Calculated properties

formula, symmetry, functional, mean Bader charge (K) [e], mean Bader charge (Li) [e], mean Bader charge (Mn) [e], mean Bader charge (P) [e]
K2LiMnP2, "Ibam, orthorhombic", DFT (r2SCAN), 0.74, 0.86, 0.90, -1.63